Simulation summary

Crystal; Symmetry; Functional; Result
cubic SnCoMnHf; F-43m; BEEF-vdW; "unit-cell volume 244.3 Å³; number of atoms in the cell 16; volume per atom 15.27 Å³"
AuBe5-type Ni5Zr; F-43m; revTPSS; unit-cell volume (Z = 4) 288.5 Å³
trigonal PtPdSb2; P-3m1; PET-OMat-S (machine-learned potential); "unit-cell volume 85.12 Å³; number of formula units Z 1"
rhombohedral Na2SiB3; R-3m; PBE; "unit-cell volume (hexagonal axes, 36 atoms) 535.7 Å³; volume per atom 14.88 Å³"
monoclinic Zn2Ni4Zr3; C2/m; PBEsol; "unit-cell volume 267.3 Å³; number of atoms in the cell 18"
monoclinic In2Se3; C2/m; r²SCAN+rVV10; unit-cell volume (20 atoms) 521.0 Å³
MnTa3Nb8V4S8; P4mm; r²SCAN+rVV10; "unit-cell volume 391.2 Å³; number of formula units Z 1; volume per atom 16.30 Å³"
rhombohedral Sn2ZnCa4; R-3m; r2SCAN; unit-cell volume (hexagonal axes, Z = 3) 642.8 Å³
rhombohedral BiSbSeTe2; R3m; PET-OMAD-S+D3(BJ) (machine-learned potential); unit-cell volume (hexagonal axes, 15 atoms) 433.5 Å³
NaGeNO; Pca21; MACE-MPA-0+D3(BJ) (machine-learned potential); "unit-cell volume 207.8 Å³; number of atoms in the cell 16"
SrZrBiSbO8; Cm; SevenNet-0 (machine-learned potential); "unit-cell volume 348.3 Å³; number of formula units Z 2; volume per atom 14.51 Å³"
CaTa2O6; Fm-3m; r2SCAN; "unit-cell volume 488.4 Å³; number of formula units Z 4"
diamond cubic Sn; -; PBEsol; unit-cell volume (8 atoms) 279.5 Å³
antifluorite PbMg2; -; LAK; unit-cell volume (12 atoms) 338.3 Å³
monoclinic HgZnPd4Ca4; C2/m; PBEsol; "unit-cell volume 426.4 Å³; number of formula units Z 2"
Ca4ZnSi7; C2; r2SCAN; unit-cell volume (24 atoms) 488.6 Å³